First-principles data

Q: What does r²SCAN+U give for triclinic NpAuAg₂Cl₈ in P1̄?
A: The mean Bader basin volume (Ag) is 22.2 Å³, the mean Bader basin volume (Au) is 23.2 Å³, the mean Bader basin volume (Np) is 18.4 Å³ and the mean Bader basin volume (Cl) is 30.2 Å³.